Computed values

NaNO (P21/c) by DFT-r2SCAN => frequency of the strongest IR mode 1082 cm-1, IR intensity of the most intense mode 102 km/mol, sum of IR intensities 763 km/mol, highest polar LO phonon frequency 1380 cm-1
GaK3O3 (C2/m) by DFT-r2SCAN => frequency of the strongest IR mode 610 cm-1, IR intensity of the most intense mode 453 km/mol, sum of IR intensities 2454 km/mol, highest polar LO phonon frequency 670 cm-1
Cd4Te3Se (R3m) by r2SCAN+rVV10 and r2SCAN => frequency of the strongest IR mode 145 cm-1, IR intensity of the most intense mode 681 km/mol, sum of IR intensities 1060 km/mol, highest polar LO phonon frequency 192 cm-1
OsTe2 (Pnnm) by DFT-r2SCAN => frequency of the strongest IR mode 208 cm-1, IR intensity of the most intense mode 255 km/mol, sum of IR intensities 923 km/mol, highest polar LO phonon frequency 237 cm-1
Zn4CdTe4Se (Imm2) by r2SCAN+rVV10 and r2SCAN => frequency of the strongest IR mode 176 cm-1, IR intensity of the most intense mode 238 km/mol, sum of IR intensities 1438 km/mol, highest polar LO phonon frequency 226 cm-1
LiCaSb (Pnma) by DFT-r2SCAN => frequency of the strongest IR mode 151 cm-1, IR intensity of the most intense mode 233 km/mol, sum of IR intensities 910 km/mol, highest polar LO phonon frequency 361 cm-1
CaP2N4 (Cc) by DFT-r2SCAN => frequency of the strongest IR mode 1071 cm-1, IR intensity of the most intense mode 1745 km/mol, sum of IR intensities 9356 km/mol, highest polar LO phonon frequency 1246 cm-1
V3P2O8 (P21/c) by r2SCAN+U and HSE06 => frequency of the strongest IR mode 1055 cm-1, IR intensity of the most intense mode 2303 km/mol, sum of IR intensities 8277 km/mol, highest polar LO phonon frequency 1171 cm-1
NiCO4 (P21) by r2SCAN+U and HSE06 => frequency of the strongest IR mode 1316 cm-1, IR intensity of the most intense mode 1730 km/mol, sum of IR intensities 4128 km/mol, highest polar LO phonon frequency 1645 cm-1
AlInMnTe4 (I-4) by r2SCAN+rVV10 and PBEsol+U => frequency of the strongest IR mode 314 cm-1, IR intensity of the most intense mode 463 km/mol, sum of IR intensities 1343 km/mol, highest polar LO phonon frequency 324 cm-1
CdSbP (C2) by r2SCAN+rVV10 and r2SCAN => frequency of the strongest IR mode 266 cm-1, IR intensity of the most intense mode 179 km/mol, sum of IR intensities 543 km/mol, highest polar LO phonon frequency 421 cm-1
La2OSeF2 (P63/m) by DFT-r2SCAN => frequency of the strongest IR mode 223 cm-1, IR intensity of the most intense mode 769 km/mol, sum of IR intensities 3281 km/mol, highest polar LO phonon frequency 486 cm-1
CdHgTe2 (Pbcn) by r2SCAN+rVV10 and r2SCAN => frequency of the strongest IR mode 119 cm-1, IR intensity of the most intense mode 81.0 km/mol, sum of IR intensities 361 km/mol, highest polar LO phonon frequency 197 cm-1
Al3GaAs4 (P-43m) by DFT-r2SCAN => frequency of the strongest IR mode 354 cm-1, IR intensity of the most intense mode 1651 km/mol, sum of IR intensities 2433 km/mol, highest polar LO phonon frequency 395 cm-1
CuDyBaTe3 (Cmcm) by r2SCAN+rVV10 and r2SCAN => frequency of the strongest IR mode 113 cm-1, IR intensity of the most intense mode 271 km/mol, sum of IR intensities 928 km/mol, highest polar LO phonon frequency 173 cm-1
GaCdSbS (R3m) by r2SCAN+rVV10 and r2SCAN => frequency of the strongest IR mode 307 cm-1, IR intensity of the most intense mode 401 km/mol, sum of IR intensities 1041 km/mol, highest polar LO phonon frequency 344 cm-1
TlClO3 (R3m) by DFT-r2SCAN => frequency of the strongest IR mode 916 cm-1, IR intensity of the most intense mode 1660 km/mol, sum of IR intensities 2111 km/mol, highest polar LO phonon frequency 994 cm-1
TiTa2O6 (P42/mnm) by r2SCAN+U and HSE06 => frequency of the strongest IR mode 588 cm-1, IR intensity of the most intense mode 3770 km/mol, sum of IR intensities 14421 km/mol, highest polar LO phonon frequency 805 cm-1
Mo2La3O10 (P1) by r2SCAN+U and HSE06 => frequency of the strongest IR mode 649 cm-1, IR intensity of the most intense mode 1533 km/mol, sum of IR intensities 16924 km/mol, highest polar LO phonon frequency 856 cm-1
Ba2GeSe2S2 (P21/m) by r2SCAN+rVV10 and r2SCAN => frequency of the strongest IR mode 286 cm-1, IR intensity of the most intense mode 272 km/mol, sum of IR intensities 1551 km/mol, highest polar LO phonon frequency 409 cm-1
SrPt4P6 (C2/c) by DFT-r2SCAN => frequency of the strongest IR mode 283 cm-1, IR intensity of the most intense mode 337 km/mol, sum of IR intensities 2032 km/mol, highest polar LO phonon frequency 463 cm-1
beta-MgCl2 (P-3m1) by r2SCAN+rVV10 and r2SCAN => frequency of the strongest IR mode 254 cm-1, IR intensity of the most intense mode 550 km/mol, sum of IR intensities 680 km/mol, highest polar LO phonon frequency 401 cm-1
La4NS3Cl3 (P63mc) by DFT-r2SCAN => frequency of the strongest IR mode 180 cm-1, IR intensity of the most intense mode 2245 km/mol, sum of IR intensities 7044 km/mol, highest polar LO phonon frequency 505 cm-1
BiSbTe3 (R3m) by r2SCAN+rVV10 and r2SCAN => frequency of the strongest IR mode 64 cm-1, IR intensity of the most intense mode 3024 km/mol, sum of IR intensities 3376 km/mol, highest polar LO phonon frequency 166 cm-1